DFT results

orthorhombic ZnBe2SSe2 (space group #36) | PBEsol | electron effective mass m*: 0.42 mₑ
TaCrSi3C5 (space group P3m1) | PET-OMat-S (machine-learned potential) | bulk elastic modulus: 183 GPa
Mg5Au4Sn (space group P4/mmm) | r2SCAN | average Bader charge of Mg: 1.60 e | average Bader charge of Au: -1.72 e | average Bader charge of Sn: -1.13 e
TiRh7 (space group Fm-3m) | GFN1-xTB (tight binding) (remark: without LO-TO splitting) | maximum zone-center phonon frequency (no LO-TO splitting): 227 1/cm
monoclinic MnCd2I5Cl (space group #8) | LDA | total magnetic moment per atom: 0.56 Bohr magnetons per atom
monoclinic HfLa2CaO6 (space group #14) | r2SCAN | effective mass of electrons along the crystallographic b axis: 2.1 mₑ | conduction-band effective mass at 12° from the normal to the (001) plane: 2.6 mₑ | electron m* at 12° relative to the a axis: 8.2 mₑ
tetragonal BiIn4Pd15 (space group #123) | r2SCAN | per-atom electron population of the occupied Pd(4d) states: 9.4 | Pd 4d-band center vs. EF (occupied states): -2.51 eV | per-atom electron population of the occupied In(5s) states: 1.1 | In 5s-band center vs. EF (occupied states): -5.93 eV | per-atom electron population of the occupied In(5p) states: 1.9 | In 5p-band center vs. EF (occupied states): -3.62 eV
tetragonal Pb2ZnMgAs4 (space group #82), +2.4% uniaxial strain along [100] | PET-OMat-S (machine-learned potential) | softest optical mode frequency at q = 0 (negative if unstable): 45.05 1/cm
hexagonal Ni3Cs2S4 (space group #194), Pm replacing Ni (PmNi), in the growth that favours it most | r2SCAN+rVV10 with HSE06 band edges | formation energy at the VBM for charge state +1: 2.13 eV | formation energy at the VBM for charge state 0: 3.54 eV | formation energy at the VBM for charge state -1: 5.85 eV
delafossite PtCoO2(01-12)/cubic BaNbO3(110) junction | r2SCAN+rVV10 | work per unit area to separate the interface into two free surfaces: 1.55 J m⁻² | minimum interfacial distance: 1.86 angstrom | contact potential difference V_CPD: 1.93 eV
(131)-oriented orthorhombic CoYSi2 surface (space group #63) | r2SCAN (remark: on (131), nearest to Co) | DFT-r2SCAN reaction barrier for NH3 dissociation from the adsorbed molecular precursor: 0.74 eV | NH3 dissociation TS energy (r2SCAN): -0.3 eV | r2SCAN energy of NH3 fragments coadsorbed on neighboring sites: -1.46 eV
cubic SrNaSb (space group #216) | PBEsol (remark: doubtful) | softest optical mode frequency at q = 0 (negative if unstable): 126.6 1/cm
sulvanite-type Cu3VTe4 (space group P-43m), F on Te's site, in the growth that favours it most | r2SCAN+rVV10 with HSE06 band edges | formation energy at the VBM for charge state +1: 1.89 eV | formation energy at the VBM for charge state 0: 2.25 eV | formation energy at the VBM for charge state -1: 2.99 eV
orthorhombic SnRh6Sc5 (space group #71) | r2SCAN | unscreened free-electron (Drude) plasma energy: 3.15 eV | smallest principal Drude plasma energy ħω_p: 3.06 eV | lowest-energy plasmon: 12.45 eV | plasmonic quality factor −ε1/ε2 at 633 nm: 0.23 | solar absorptance of an opaque sample: 46 % | visible light transmission (VLT) through a 10 nm film: 40 %
tetragonal BeCoNpP2 (space group #119) | r2SCAN | Fermi-level DOS projected onto Np 6d orbitals (per eV per Np atom): 0.29 | Fermi-level DOS projected onto Np 5f orbitals (per eV per Np atom): 0.80 | Fermi-level DOS projected onto Co 3d orbitals (per eV per Co atom): 0.82 | Fermi-level DOS projected onto P 3p orbitals (per eV per P atom): 0.19
monoclinic NbOI2 (space group #5) | r2SCAN+rVV10 and r2SCAN | Fröhlich polaron coupling constant for holes: 2.27 | polaronic binding energy of a hole: 121 meV | h⁺ polaron eff. mass: 4.3 mₑ | average energy of the polar longitudinal-optic modes: 47 meV
CoMn3O8 (space group P63mc), at 600 K | r2SCAN+U | cutoff frequency for 50% of the phonon heat transport in 100 nm grains: 118 1/cm | cutoff frequency for 90% of the phonon heat transport in 100 nm grains: 263 1/cm
orthorhombic Sn2MnBaSe4 (space group #63) | r2SCAN+rVV10 | V/N: 28.3 Å^3/atom
orthorhombic IrCa3N3 (space group #63), at 600 K | r2SCAN | frequency ω at which the normalized cumulative κL reaches 50%: 60 1/cm | frequency ω at which the normalized cumulative κL reaches 90%: 198 1/cm
tetragonal InZnPd2 (space group #123) | r2SCAN | ε1 at 633 nm: -7.5 | ε″(633 nm): 3.8
a-FeTiB (atomic ratio Fe:Ti:B = 61:10:29) | r2SCAN (remark: a learned potential made the glass) | volumetric mass density: 6.74 g/cm^3
hexagonal AlAuTi (space group #187) | rev-vdW-DF2 | softest optical mode frequency at q = 0 (negative if unstable): 105.7 1/cm
orthorhombic OsFeCa2O6 (space group #33) | r2SCAN+U | calculated Kane parameter Ep for the transition across the lowest direct bandgap: 0.05 eV | calculated optical absorption edge minus bandgap: 0.04 eV | birefringence (λ = 589 nm): 1.036 | 589 nm refractive index: 2.62
triclinic Ga2ZnTeSe3 (space group #1), free carriers (electrons) | r2SCAN with spin–orbit coupling | Seebeck coefficient at room temperature and a carrier concentration of 1e+18 cm⁻³: -302 uV/K | Seebeck coefficient at room temperature and a carrier concentration of 1e+19 cm⁻³: -148 uV/K | Seebeck coefficient at room temperature and a carrier concentration of 1e+20 cm⁻³: -53 uV/K